Calculated properties

Crystal  Space group  Method  Remark  Result
monoclinic GaAlAs2Sb4  No. 8  HSE06 hybrid DFT  -  unit cell volume 404.3 Å³; number of formula units Z 2
tetragonal Mn2Co2Al4B  No. 123  r2SCAN meta-GGA  -  volume of the conventional unit cell 109.5 Å³; number of atoms in the cell 9
rhombohedral ZrSe2  No. 166  r2SCAN+D3(BJ)  -  unit cell volume (hexagonal axes) 236.0 Å³; number of atoms in the cell 9; volume per atom 26.22 Å³
Sn2Se3S  C2  r2SCAN meta-GGA  -  volume of the unit cell 380.1 Å³; number of atoms in the cell 12
NaCl-type CaTe  -  HSE06+D3  -  unit cell volume (8 atoms) 243.9 Å³; volume per atom 30.49 Å³
InTaO3  R-3  HSE06 hybrid DFT  -  cell volume V (hexagonal axes, Z = 6) 564.6 Å³; volume per atom 18.82 Å³
rhombohedral Ru2CoNi2Al3  No. 160  MACE-MPA-0 (machine-learned potential)  -  unit cell volume (hexagonal axes) 302.5 Å³; number of formula units Z 3
trigonal Co2SnGe2  No. 164  vdW-DF-C09  -  unit cell volume (Z = 1) 77.45 Å³
orthorhombic CrIr2V3O12  No. 35  r2SCAN+U  -  unit cell volume (36 atoms) 365.0 Å³
CaLaAl2  P21/m  r2SCAN meta-GGA  -  cell volume 209.3 Å³; number of formula units Z 2
orthorhombic Pb2In2O5  No. 71  r2SCAN meta-GGA  -  volume of the unit cell 442.1 Å³; number of formula units Z 2
orthorhombic Hf3WN6  No. 36  PET-OMAD-S (machine-learned potential)  -  cell volume V (Z = 4) 477.7 Å³; volume per atom 11.94 Å³
kappa-Hf9Mo4Si  -  r2SCAN meta-GGA  -  conventional cell volume 558.9 Å³; number of formula units Z 2
Cd3PBr2Cl  Pm  r2SCAN meta-GGA  -  unit cell volume 230.1 Å³; number of formula units Z 1
orthorhombic Ag4Zn2InGa  No. 65  r2SCAN meta-GGA  -  cell volume (16 atoms) 272.6 Å³
tetragonal SrCaGa  No. 129  r2SCAN+D3(BJ)  -  cell volume 198.4 Å³; number of atoms in the cell 6; volume per atom 33.06 Å³
orthorhombic K2Sn2O3  No. 62  r2SCAN meta-GGA  -  volume of the unit cell 671.7 Å³; number of formula units Z 4; volume per atom 23.99 Å³
rhombohedral Co2NiAu6Ga6  No. 146  PET-OMat-S (machine-learned potential)  -  volume of the unit cell (hexagonal axes, 45 atoms) 772.9 Å³
cubic TaNiCuAl  No. 216  DFT-LDA  -  unit cell volume (Z = 4) 208.3 Å³
tetragonal NiPt2Pd  No. 123  DFT-LDA  doubtful  cell volume 53.94 Å³; number of atoms in the cell 4; volume per atom 13.49 Å³
orthorhombic Hf2ZrN  No. 71  DFT-LDA  -  unit cell volume (8 atoms) 133.3 Å³
cubic MgCuSn  No. 216  SCAN  -  unit-cell volume 232.2 Å³; number of formula units Z 4
triclinic Pt2NiPdS8  No. 2  rVV10  -  unit cell volume 217.9 Å³; number of formula units Z 1; volume per atom 18.16 Å³
Ba4Ti3Si3O16  Cm  r2SCAN meta-GGA  -  unit cell volume (Z = 2) 787.3 Å³
monoclinic Ca2HfSnO6  No. 12  AM05  -  cell volume (20 atoms) 255.6 Å³
SnZnO2  P3m1  DFT (PBEsol)  -  conventional cell volume (Z = 3) 177.8 Å³
SnGeSi6  Pmm2  MS2  -  conventional cell volume 175.8 Å³; number of formula units Z 1
trigonal Ti2Mo2Se5Te3  No. 156  r2SCAN+rVV10  -  volume of the conventional unit cell 280.5 Å³; number of formula units Z 1; volume per atom 23.38 Å³
Mo3Si2  P4/mbm  PET-MAD-S 1.6 (machine-learned potential)  -  unit cell volume (10 atoms) 142.1 Å³
monoclinic FrCoVF6  No. 12  r2SCAN+U  -  unit-cell volume 578.5 Å³; number of atoms in the cell 36
rhombohedral In5As4Sb  No. 166  PET-OMAD-S (machine-learned potential)  -  unit-cell volume (hexagonal axes) 706.9 Å³; number of atoms in the cell 30
wurtzite InN  -  MACE-MPA-0 (machine-learned potential)  -  conventional cell volume 64.68 Å³; number of formula units Z 2